Simulation summary

Q: What does DFT (PBEsol) give for AcB6 (Pm-3m)?
A: The volume is 10.4 Å³ per atom.